| Crystal | System | Functional | Remark | Result |
|---|---|---|---|---|
| Sb in place of N at the interface of Pd(001) on GaN(0001) | 1.42×10¹⁴ per cm² | r2SCAN meta-GGA | the reference site may not be converged; a lone dopant may differ; an idealized interface; this method failed its lab check on Si and Ge | interfacial segregation energy relative to bulk GaN -5.58 eV |
| substitutional P at the SiO2/Si(001) interface, Si site, dimer model | 1.69 × 10¹⁴ atoms per square centimeter | r2SCAN meta-GGA | an idealized interface; this method failed its lab check | segregation energy relative to bulk silicon -0.27 eV |
| interfacial Al_Ge or Al_Si defect in the Si0.5Ge0.5/Si(001) heterostructure | 1.69 × 10¹⁴ atoms per square centimeter | r2SCAN meta-GGA | the alloy is an ordered stand-in | segregation energy relative to bulk silicon -0.34 eV; interfacial segregation energy relative to bulk Si0.5Ge0.5 0.06 eV; energy to move the dopant from the silicon interior to the Si0.5Ge0.5 interior -0.40 eV |
| interfacial O occupying the As site at the Ag(110)/GaAs(110) contact | 2.2 × 10¹⁴ atoms per square centimeter | r2SCAN meta-GGA | an idealized interface; this method failed its lab check on Si and Ge | interfacial segregation energy relative to bulk GaAs -1.36 eV; change in n-type Schottky barrier height (doped − undoped) -0.08 eV |
| substitutional La on the Co site at the CoSi2(001)/Si(001) interface (7-fold model) | 1.69 × 10¹⁴ atoms per square centimeter | r2SCAN meta-GGA | another sort of site lies lower; the contact is strongly strained; an idealized interface; this method failed its lab check | interfacial segregation energy relative to bulk CoSi2 -5.19 eV |
| interfacial S_Si in the C49-TiSi2(131)/Si(111) contact | 0.65 × 10¹⁴ atoms per square centimeter | r2SCAN meta-GGA | an idealized interface; this method failed its lab check | segregation energy relative to bulk silicon -2.31 eV; segregation energy from bulk C49-TiSi2 -1.69 eV; change in n-type Schottky barrier height (doped − undoped) 0.02 eV |
| Cu as an interstitial at the interface of Si0.75Ge0.25 on Si(001) | 1.69×10¹⁴ per cm² | HSE06 hybrid DFT | the alloy is an ordered stand-in | segregation energy relative to bulk silicon -0.02 eV; interfacial segregation energy relative to bulk Si0.75Ge0.25 -0.07 eV; energy to move the dopant from the silicon interior to the Si0.75Ge0.25 interior 0.05 eV |
| W substituting for Ti at the C54-TiSi2(311)/Si(111) interface | 1.3 × 10¹⁴ atoms per square centimeter | r2SCAN meta-GGA | a nearly equal site gives another shift; the contact is strongly strained; an idealized interface; this method failed its lab check | ΔE_seg from C54-TiSi2 0.15 eV |
| Mg-for-Ga substitution at the NiAl/GaAs interface, NiAl(001) ∥ GaAs(001) | 1.56 × 10¹⁴ atoms per square centimeter | r2SCAN meta-GGA | the reference site may not be converged; a lone dopant may differ; an idealized interface; this method failed its lab check on Si and Ge | interfacial segregation energy relative to bulk GaAs -0.95 eV |
| oxygen in an interstitial site at the Si(001)/C49-TiSi2(010) interface | 0.84 × 10¹⁴ atoms per square centimeter | r2SCAN meta-GGA | another sort of site lies lower; the contact is strongly strained; an idealized interface; this method failed its lab check | segregation energy relative to bulk silicon -0.81 eV; segregation energy from bulk C49-TiSi2 -3.25 eV |
| GaAs/Ge(110) heterojunction with Al replacing an interfacial Ge atom | 1.46 × 10¹⁴ atoms per square centimeter | r2SCAN meta-GGA | - | segregation energy relative to bulk germanium -0.21 eV |
| Ga substituting for Si at the Y3Si5(0001)/Si(111) interface | 0.65 × 10¹⁴ atoms per square centimeter | r2SCAN meta-GGA | a nearly equal site gives another shift; the reference site may not be converged; an idealized interface; this method failed its lab check | segregation energy relative to bulk silicon -0.72 eV; interfacial segregation energy relative to bulk Y3Si5 0.03 eV |